{"formula": "Ba2N", "sg": "R-3m", "case": "+1.2% isotropic strain within the (0001) plane", "xc": "GGA-PBEsol", "resistivity times mean free path, ρλ (in the basal plane) [10⁻¹⁶ Ω m²]": 23.47, "resistivity times mean free path, ρλ (along c) [10⁻¹⁶ Ω m²]": 79.25, "energy relative to the unstrained cell [meV/atom]": 1.851, "mean in-plane stress, positive in tension [GPa]": 0.710}